Calculated properties

rhombohedral B2CaFe2O7 (R32, no. 155) | r2SCAN+U | mean Bader charge (Ca) 1.66 e | mean Bader charge (Fe) 1.88 e | mean Bader charge (B) 2.42 e | mean Bader charge (O) -1.47 e
Na4Au3Al (I4/mcm) | r2SCAN meta-GGA | energy of formation -0.34 eV per atom